Computed values

Within PBEsol, monoclinic YMnOTe$_2$ in C2/m, #12 is found to have a unit cell volume (20 atoms) of 415.1 Å³ and a volume per atom of 20.75 Å³. Within PET-OMat-S (machine-learned potential), cubic Cr$_3$Sn in Pm$\bar{3}$n, #223 is found to have a unit cell volume of 108.7 Å³ and a number of formula units Z of 2.